First-principles data

At the rMS-RPBEl level, RhAl2 [Fm-3m] shows a unit cell volume (Z = 4) of 200.9 Å³ and a volume per atom of 16.74 Å³.